First-principles data

At the r2SCAN meta-GGA level, monoclinic B10La2O19Y (C2, #5) shows a La 5d partial density of states at the Fermi level per eV per La atom of 0.16, a La 4f partial density of states at the Fermi level per eV per La atom of 1.91, an Y 4d partial density of states at the Fermi level per eV per Y atom of 1.15, a B 2p partial density of states at the Fermi level per eV per B atom of 0.011 and an O 2p partial density of states at the Fermi level per eV per O atom of 0.007.
According to r2SCAN meta-GGA, rhombohedral AuK3SSe (R3c, #161) has a highest Γ-point phonon frequency of the simulation cell of 338.1 cm-1 and a K3AuSe2–K3AuS2 mixing energy (R-3c endmembers as reference) of 1.818 meV atom⁻¹.
According to r2SCAN and r2SCAN+rVV10, triclinic C4H10CaN2O5 (P-1, #2) has an ion-clamped dielectric constant of 2.56, an ionic contribution to the dielectric constant of 2.33, a refractive index (RI) of 1.60, a double refraction of 0.103, an electronic zero-frequency reflectivity R(0) of 0.053 and a clamped-ion polarisability of 14.9 Å³ per formula unit.
At the r2SCAN+rVV10 level, orthorhombic Sb4Y3Zr (Cmmm, #65) shows an average Bader volume of Y of 16.6 Å3, an average Bader volume of Zr of 16.9 Å3 and an average Bader volume of Sb of 39.5 Å3.
At the DFT (PBEsol) level, rhombohedral CGe7Si6 (R3m, #160) (pressurized to 12 GPa) shows a DOS near EF (about ±0.4 eV) of 0.101 states/eV per atom.
According to r2SCAN meta-GGA, orthorhombic InMg2Y2 (Cmmm, #65) has a local magnetic moment on Y of 0.34 Bohr magnetons and a local magnetic moment on Mg of 0.05 Bohr magnetons.
At the r2SCAN+U level, tetragonal Ba2CeO6U (I4/m, #87) shows an E(VB) − E(VB−1) in the spin channel of the valence-band maximum of 2.91 eV and a depth of the opposite-spin valence-band top below the VBM of 1.65 eV.
According to r2SCAN+D3(BJ), rhombohedral Bi2Sr3Te6 (R-3m, #166) has a computed energy band gap of 0.8 eV.
According to r2SCAN meta-GGA, Na2HgSiS4 (I-42m) (-4.5% uniaxial strain along [110], other dimensions held) has a strain energy per atom of 12.25 meV atom⁻¹ and a uniaxial normal stress (compression negative) of -3.643 GPa.
At the r2SCAN meta-GGA level, a (10-10) slab of hexagonal N2SiTi3 (P63/mmc, #194) shows a work function of 3.4 eV.
At the HSE06 hybrid DFT level, B on Si's site in amorphous Si2N2O (mean over sites) (remark: this method failed its lab check in oxides; a learned potential made the glass; the carrier often lies away from the defect) shows a (1-/0) defect level above the top of the valence band of 1.19 eV and a (1-/0) defect level below the bottom of the conduction band of 3.49 eV.
At the r2SCAN+rVV10 level, Ba4AgTlI2 (P2/m) shows a Ba 5p electron count per atom (filled states) of 6.0, an occupied Ba 5p band center relative to the Fermi level of -14.59 eV, an Ag 4d electron count per atom (filled states) of 9.9, an occupied Ag 4d band center relative to the Fermi level of -4.99 eV, a Tl 6s electron count per atom (filled states) of 1.7 and an occupied Tl 6s band center relative to the Fermi level of -6.24 eV.